DFT results

At the r2SCAN+rVV10 level, an Al2SiAs2Se2(101) slab (space group P-42m, #111) (remark: may be polar) shows a surface energy γ of 0.80 J m-2.

According to DFT (r2SCAN), Fe2Ni6Cu (space group C2/m, #12) has a magnetic polarization J of 1.18 T and a spin polarization at the Fermi level of -58 %.